| Compound | Symmetry | System | measured | Theory | Result |
|---|---|---|---|---|---|
| Li2O | - | (311)-oriented film, about 14 Å thick, with Ag for the outermost Li | - | r2SCAN | ionization potential (IP) 4.71 eV |
| CdZn2TeSe2 | Cc | (010) surface | - | r²SCAN+rVV10 | surface ionization potential (IP) 5.69 eV |
| YAgS2 | C2 | (100) surface, 10.0 Å film | - | HSE06 | surface ionization potential (IP) 6.70 eV |
| (201) Mg7NiO8 surface | P4/mmm, no. 123 | top layer Mg2O2, then Mg2O2 and MgNiO2, from the bulk band edges | - | HSE06 | surface ionization potential (IP) 5.81 eV |
| moganite (SiO2) | C2/c | (001) surface, ending in O over Si, from the bulk band edges | SiO2 (amorphous): surface ionisation energy 9.4 eV | HSE06 | surface ionization potential (IP) 10.61 eV |
| (11-20) BeCdSSe surface | P3m1, no. 156 | 13.3 Å film | - | r²SCAN+rVV10 | surface ionization potential (IP) 5.42 eV |
| (110) Cu2MgSiTeSe3 surface | Cm, no. 8 | top layer a half layer of Mg, then Se, from the bulk band edges | - | HSE06 | surface ionization potential (IP) 6.08 eV |
| (10-1) CuBS2 surface | P2_1, no. 4 | top layer Cu, then S, from the bulk band edges | - | r2SCAN | surface ionization potential (IP) 5.46 eV |
| (110) La2NiO4 surface | Cmce, no. 64 | top layer a half layer of Ni, then La, from the bulk band edges | - | HSE06 | surface ionization potential (IP) 3.67 eV |
| InGa4AlSb6 | Cm | (010) surface, 6.5 Å film | - | r²SCAN+D4 | surface ionization potential (IP) 5.22 eV |
| Ga2NP | - | (110)-oriented film, about 9 Å thick (on the ordered crystal's own axes), with As for the outermost P | - | r²SCAN-L | ionization potential (IP) 5.37 eV |
| VSbO4 | I41md | (101) surface, ending in half a plane of O over SbO2, from the bulk band edges | - | r2SCAN | surface ionization potential (IP) 4.81 eV |